First-principles data

glassy Si-Ge-O (cation ratio Si:Ge = 89:11) by r2SCAN+rVV10 (remark: a learned potential made the glass) → vibrational entropy at 300 K 1.74 k_B per atom, zero-point energy per atom 102 meV atom⁻¹
amorphous Si58Al16Ti15B11 oxide by r2SCAN+rVV10 (remark: a learned potential made the glass; the cells have voids) → vibrational entropy at 300 K 1.76 k_B per atom, zero-point energy per atom 101 meV atom⁻¹
glassy SiC (atomic ratio Si:C = 31:69, 2.896 g/cc) by r2SCAN+rVV10 (remark: a learned potential made the glass) → vibrational entropy at 300 K 1.028 k_B per atom, zero-point energy per atom 125 meV atom⁻¹
amorphous Si46Te54 by r2SCAN+rVV10 (remark: a learned potential made the glass) → vibrational entropy at 300 K 4.43 k_B per atom, zero-point energy per atom 36.3 meV atom⁻¹
glassy Sn–Ge–Sb–Te (15 at.% Sn, 22 at.% Ge, 27 at.% Sb and 36 at.% Te) by r2SCAN+rVV10 (remark: a learned potential made the glass) → vibrational entropy at 300 K 5.70 k_B per atom, zero-point energy per atom 19.3 meV atom⁻¹
a-Fe–Ti–P (74 at.% Fe, 10 at.% Ti and 16 at.% P) by r2SCAN (remark: a learned potential made the glass) → vibrational entropy at 300 K 3.40 k_B per atom, zero-point energy per atom 39.6 meV atom⁻¹
an amorphous solid of 80.0% TeO2, 15.0% Li2O, 5.0% TiO2 by moles by r2SCAN+rVV10 (remark: a learned potential made the glass) → vibrational entropy at 300 K 2.79 k_B per atom, zero-point energy per atom 63.1 meV atom⁻¹
glassy Ge–Te–S (35 at.% Ge, 34 at.% Te and 31 at.% S) by r2SCAN+rVV10 (remark: a learned potential made the glass) → vibrational entropy at 300 K 4.68 k_B per atom, zero-point energy per atom 30.5 meV atom⁻¹
glassy SiYON (25.4 at.% Si, 16.2 at.% Y, 25.1 at.% O and 33.3 at.% N) by r2SCAN+rVV10 (remark: a learned potential made the glass) → vibrational entropy at 300 K 1.83 k_B per atom, zero-point energy per atom 91.0 meV atom⁻¹
glassy HfON (38.1 at.% Hf, 33.4 at.% O and 28.5 at.% N) by r2SCAN+rVV10 (remark: a learned potential made the glass) → vibrational entropy at 300 K 2.53 k_B per atom, zero-point energy per atom 67.4 meV atom⁻¹
amorphous C35B30N24Si11 at 2.765 g/cm³ by r2SCAN+rVV10 (remark: a learned potential made the glass) → vibrational entropy at 300 K 0.850 k_B per atom, zero-point energy per atom 138 meV atom⁻¹
glassy AlMgBON (28.8 at.% Al, 10.8 at.% Mg, 7.5 at.% B, 28 at.% O and 24.8 at.% N) by r2SCAN+rVV10 (remark: a learned potential made the glass) → vibrational entropy at 300 K 1.54 k_B per atom, zero-point energy per atom 96.0 meV atom⁻¹
glassy hafnium niobium oxide (Nb/(Hf+Nb) = 0.16) by r2SCAN+rVV10 (remark: a learned potential made the glass) → vibrational entropy at 300 K 2.41 k_B per atom, zero-point energy per atom 68.5 meV atom⁻¹
glassy (Zr0.94Hf0.06)O2 by r2SCAN+rVV10 (remark: a learned potential made the glass) → vibrational entropy at 300 K 2.26 k_B per atom, zero-point energy per atom 68.2 meV atom⁻¹
glassy tin zirconium zinc oxide (Zr/(Sn+Zr+Zn) = 0.14, Zn/(Sn+Zr+Zn) = 0.06) by r2SCAN+rVV10 (remark: a learned potential made the glass) → vibrational entropy at 300 K 2.35 k_B per atom, zero-point energy per atom 68.5 meV atom⁻¹
amorphous As15Se85 by r2SCAN+rVV10 (remark: a learned potential made the glass) → vibrational entropy at 300 K 5.29 k_B per atom, zero-point energy per atom 24.8 meV atom⁻¹